DFT results

Q: What does r2SCAN give for Nb4AuC2Sb (P-6m2)?
A: The EFG tensor eigenvalue V_zz for Sb is -17.2 ×10²¹ V/m², the electric field gradient asymmetry η at the antimony nucleus is 0.00, the Sb quadrupolar coupling constant C_Q (absolute value) is 226 MHz and the highest Sb NQR frequency is 67.9 MHz.